MnPd5 (Cmmm) | vdW-DF-C09 | net magnetic moment μ 0.81 μ_B/atom
Pd5Si (C2/m) | r2SCAN meta-GGA | real permittivity ε′ at 633 nm -7.1 | ε2 at 633 nm 16
monoclinic MnZr2Ge2 (C2/m, no. 12) | r2SCAN meta-GGA | K0 124 GPa
orthorhombic Ag3Tb2CsTe5 (Cmcm, no. 63) | r2SCAN+rVV10 (remark: 4f levels left out) | theoretical minimum vertical gap between the valence and conduction bands 1.36 eV | theoretical Eg^SOC 1.06 eV | theoretical direct band gap with SOC 1.17 eV